Computed values

* ZnNi₂Mg₃ (space group Fd3̄m): r2SCAN meta-GGA volume of the unit cell 1484 Å³, number of atoms in the cell 96
* Al₂Ga₃InP₂As₄ (space group Pm): PET-MAD-S 1.6 (machine-learned potential) volume of the conventional unit cell (12 atoms) 274.6 Å³, volume per atom 22.88 Å³
* PtAs₂O₂ (space group R3̄m): rev-vdW-DF2 cell volume (hexagonal axes) 246.7 Å³, number of formula units Z 3
* VTaN₂ (space group Imm2): DFT (PBE) cell volume V 78.80 Å³, number of formula units Z 2
* Zn₂CdMg₂O₅ (space group Imm2): r2SCAN+D3(BJ)-ATM cell volume V 250.4 Å³, number of formula units Z 2
* HfCu₂S₃ (space group C2/m): DFT (PBEsol) unit-cell volume 426.8 Å³, number of atoms in the cell 24
* SnPtS4 (space group C2/m): rev-vdW-DF2 unit cell volume (Z = 2) 253.6 Å³
* PdPt₂LaSi₂ (space group P3̄m1): r2SCAN+SOC volume of the unit cell (6 atoms) 108.3 Å³, volume per atom 18.04 Å³